DFT results

Mn3Pd4Cu (space group Fmmm) by DFT (r2SCAN) => closest Mn–Pd contact distance 2.66 Å, closest Pd–Cu contact distance 2.68 Å
lithium yttrium magnesium chloride LiYMgCl₆ (space group P-31c) by r²SCAN shifted to the HSE06 gap => static index of refraction (electronic only) 1.73, high-frequency dielectric constant 2.99, n(589 nm) 1.75, long-wavelength refractive-index anisotropy 0.023, birefringence at 589 nm 0.025, ν_d 44
MgTa6C3S6 (space group C2/m) by DFT (r2SCAN) => Ta 5d orbital occupancy per atom 3.8, C 2p orbital occupancy per atom 3.4, band center ε_2p − E_F of occupied C states -5.18 eV, S 3p orbital occupancy per atom 4.7, band center ε_3p − E_F of occupied S states -4.28 eV
intermetallic Hf₃TaFe₈ (01-12) (space group P3m1) by DFT (r2SCAN) => surface formation energy 2.80 J m⁻²